Hg₂GeSe (space group Pmn2₁) by r2SCAN+rVV10 -> dNN(Ge–Se) 2.55 Å, dNN(Hg–Ge) 2.86 Å, Hg–Hg nearest-neighbor distance 2.94 Å
Cs₅TaO₄F₂ (space group Amm2) by r2SCAN+rVV10 -> dNN(Ta–O) 1.86 Å, dNN(Cs–F) 2.89 Å, dNN(Cs–O) 2.89 Å
zirconium nickel phosphide Zr₆NiP₂ (space group P6̄2m) by r2SCAN -> dNN(Zr–Ni) 2.58 Å, dNN(Zr–P) 2.80 Å
hafnium zirconium nickel arsenide Hf₂ZrNi₄As₄ (space group Pm) by r2SCAN -> dNN(Ni–As) 2.36 Å, dNN(Hf–As) 2.59 Å, dNN(Zr–As) 2.74 Å
MgMnGe2O6 (space group C2/c) by r2SCAN+U -> dNN(Ge–O) 1.71 Å, dNN(Mg–O) 2.06 Å, dNN(Mn–O) 2.11 Å
Ag₅Ga₃ intermetallic (space group Pmm2) by r2SCAN -> dNN(Ag–Ga) 2.82 Å, Ag–Ag nearest-neighbor distance 2.87 Å
Pd₁₃Ga₅ intermetallic (space group C2/m) by r2SCAN -> dNN(Pd–Ga) 2.51 Å
NaSr3Y(PO4)3F (space group P-3) by r2SCAN -> dNN(P–O) 1.53 Å, dNN(Y–O) 2.37 Å, dNN(Sr–F) 2.40 Å, dNN(Na–O) 2.42 Å
C₄H₄CoN₂O₁₀V₄ (space group P2₁/m) by r2SCAN+rVV10 -> dNN(C–H) 1.08 Å, dNN(C–N) 1.33 Å, dNN(V–O) 1.63 Å, dNN(Co–O) 2.01 Å
ScPt2Zn3 (space group P6/mmm) by r2SCAN -> Zn–Zn nearest-neighbor distance 2.55 Å, dNN(Pt–Zn) 2.60 Å, dNN(Sc–Pt) 2.95 Å
Gd2O2(SO4) (space group C2/c) by r2SCAN -> dNN(S–O) 1.47 Å, dNN(Gd–O) 2.27 Å
Mn2RuIr (space group P4/mmm) by r2SCAN -> dNN(Mn–Ir) 2.64 Å, dNN(Mn–Ru) 2.64 Å
europium iridium hydride Eu₃Ir₂H₁₂ (space group P3̄m1) by r2SCAN -> dNN(Ir–H) 1.66 Å, dNN(Eu–H) 2.53 Å
radium yttrium silver sulfide RaYAgS₃ (space group C2/m) by r2SCAN+rVV10 -> dNN(Ag–S) 2.60 Å, dNN(Y–S) 2.75 Å, dNN(Ra–S) 3.11 Å
indium aluminum nitride InAl₂N₃ (space group Cmc2₁) by r2SCAN -> dNN(Al–N) 1.89 Å, dNN(In–N) 2.16 Å
YMg2Bi2 (space group P-3m1) by r2SCAN+rVV10 -> dNN(Mg–Bi) 2.87 Å, dNN(Y–Bi) 3.25 Å